formula	space group	functional	result
MoVSe5	I4mm, No. 107	PET-MAD-S 1.6 (machine-learned potential)	volume of the conventional unit cell 494.4 Å³; number of formula units Z 2
PbHf2SiO8	Cmm2, No. 35	LDA+U	unit cell volume 272.4 Å³; number of atoms in the cell 24
Zn2Cd2S3Se	P3m1, No. 156	DFT-PBEsol	unit cell volume 182.1 Å³; number of formula units Z 1; volume per atom 22.76 Å³
BiIn4Sb2Se	I-42m, No. 121	r2SCAN+D4	cell volume V (16 atoms) 567.7 Å³; volume per atom 35.48 Å³
molybdenum diphosphide	C2/m, No. 12	MS1	cell volume V 174.5 Å³; number of atoms in the cell 12
VCu2LiS4	P-42m, No. 111	LAK	volume of the conventional unit cell (Z = 1) 175.9 Å³
Pb2Li2Se3	C2/m, No. 12	PET-MAD-S 1.6 (machine-learned potential)	unit-cell volume (14 atoms) 367.3 Å³
CuSnO2	P4mm, No. 99	r2SCAN+D3(BJ)	unit-cell volume 63.41 Å³; number of formula units Z 1